DFT results

Task: estimate the r2SCAN meta-GGA result for Sr$_2$Pt$_2$SbAs$_3$ (Amm2, No. 38).
Answer: unit-cell volume 375.5 Å³, number of formula units Z 2 and volume per atom 23.47 Å³

Q: What does r2SCAN meta-GGA give for NiMoO3 (R-3)?
A: The cell volume V (hexagonal axes) is 305.0 Å³ and the number of formula units Z is 6.

Q: What does r²SCAN+rVV10 give for HgIBr (Cmc21)?
A: The unit cell volume is 427.9 Å³ and the number of atoms in the cell is 12.

Task: estimate the r²SCAN+rVV10 result for PtTeSe (P3m1, No. 156).
Answer: cell volume V (Z = 1) 67.92 Å³

Q: What does r²SCAN+rVV10 give for Ba$_2$HfS$_2$Se$_2$ (I4/mmm, No. 139)?
A: The unit-cell volume is 398.9 Å³, the number of atoms in the cell is 14 and the volume per atom is 28.49 Å³.

Q: What does r²SCAN+U give for spinel cadmium chromium selenide (Fd$\bar{3}$m, No. 227)?
A: The unit cell volume is 1273 Å³ and the number of formula units Z is 8.

Task: estimate the EAM (force field) result for the Pt-Au-Cu compound Pt$_2$AuCu (P4/mmm, No. 123).
Answer: cell volume 57.54 Å³ and number of atoms in the cell 4

Q: What does BEEF-vdW give for the Ti-Co-Mg compound Ti$_2$CoMg (F$\bar{4}$3m, No. 216) (remark: doubtful)?
A: The unit-cell volume is 249.4 Å³ and the number of formula units Z is 4.